DFT results

According to r²SCAN, hexagonal Zn₃YN₃ in No. 194 (for T = 600 K) has a lattice thermal conductivity of 3.2 W/mK, a phonon thermal conductivity of the isotopically pure crystal of 3.3 W/mK, a lattice contribution to the thermal conductivity with 100 nm grains of 2.8 W/mK, a thermal diffusivity α (lattice only) of 1.0 mm²/s, a heat capacity at constant volume (C_v) of 3.18 MJ/(m³ K) and a heat-capacity-weighted phonon–phonon linewidth in per cent of frequency of 6.0.

At the r²SCAN level, V4WRu5 in P4/mmm shows an elastic stiffness constant C11 of 393 GPa, an elastic stiffness constant C12 of 193 GPa, an elastic stiffness constant C13 of 233 GPa, an elastic stiffness constant C33 of 343 GPa, an elastic stiffness constant C44 of 105 GPa and an elastic stiffness constant C66 of 106 GPa.

According to r2SCAN+rVV10 shifted to the HSE06 gap, rhombohedral Sc₇FeBr₁₂ in No. 148 has a theoretical energy difference ΔE (absorption onset minus band gap) of 0.11 eV, an α_direct at λ = 589 nm of 8.4 per μm and a maximum theoretical PV efficiency for a 0.5-micrometer-thick absorber (direct absorption only) of 9.7 %.

At the r2SCAN+SOC level, free holes in anti-K2NiF4-type Ba₄Sb₂O (remark: The undoped crystal's own electrons and holes change the coefficient by 10 μV/K or more up to 10¹⁸ per cm³ at 900 K, and the second set's often at heavier doping and lower temperature too. Those values hang on the gap, and on giving electrons and holes the same relaxation time. r2SCAN usually makes a gap too narrow. HSE06 gives these bands a gap of 0.95 eV) shows a maximum PF/τ at 900 K with a Seebeck coefficient of at least 100 μV/K in magnitude of 16 ×10¹⁰ W/(m K² s).

At the r2SCAN+rVV10 level, tetragonal Zr₃GeO₈(001) deposited on cubic pyrochlore Ca₂Ta₂O₇(100) shows a shortest distance across the interface of 2.00 angstrom and an interfacial dipole energy of -0.96 eV.

According to HSEsol, NaBa2Cu3S5 in C2/m has an a-axis lattice constant of 16.387 angstrom, a unit-cell parameter b of 5.481 angstrom, a unit-cell parameter c of 10.262 angstrom and a β of 98.50 degrees.

At the r2SCAN+rVV10 level, K5InBr6 in C2/m shows a hull distance of 13 meV/atom, a cohesive energy E_c of 3.11 eV per atom and a D_calc of 3.12 g/cm^3.

According to r2SCAN+rVV10 shifted to the HSE06 gap, monoclinic U₂YNa₃Se₆ in No. 12 has a theoretical energy difference ΔE (absorption onset minus band gap) of 0.01 eV, a lowest photon energy with direct absorption coefficient α_dir ≥ 10 μm⁻¹ of 1.32 eV, an α_direct at λ = 589 nm of 20 per μm and a maximum theoretical PV efficiency for a 0.5-micrometer-thick absorber (direct absorption only) of 32.7 %.

According to r2SCAN+U, orthorhombic FeMg₂O₄ in No. 65 has a square root of the a-axis mean-square displacement of Mg at 298 K of 0.074 angstrom, an rms displacement u_rms of Mg along [010] at T = 298 K of 0.073 angstrom, an rms thermal displacement of Mg atoms parallel to c at 298 K of 0.064 angstrom, a square root of the a-axis mean-square displacement of Fe at 298 K of 0.057 angstrom, an rms displacement u_rms of Fe along [010] at T = 298 K of 0.051 angstrom and an rms thermal displacement of Fe atoms parallel to c at 298 K of 0.048 angstrom.

At the r2SCAN+rVV10 level, tetragonal Sc₃LiO₄ in No. 139 shows an elastic shear modulus of 123 GPa and a modulus of elasticity of 302 GPa.

At the r²SCAN level, cotunnite-type SrH₂ (for T = 300 K) shows a 50% thermal conductivity accumulation frequency at 100 nm grain size of 95 cm^-1 and a 90% thermal conductivity accumulation frequency at 100 nm grain size of 140 cm^-1.

At the r2SCAN+rVV10 level, rhombohedral Y₂C(101̄4) deposited on monoclinic HfZrO₄(001) [ferroelectric hafnia (100)] shows a shortest distance across the interface of 2.23 angstrom and an interfacial dipole energy of -1.22 eV.